Simulation summary

Li6BeF8 (space group Fm-3m) was studied in HSE06 hybrid DFT, where its calculated least direct gap equals 11.22 eV, its density equals 2.67 g/cm³ and its energy above competing phases equals 69 meV/atom.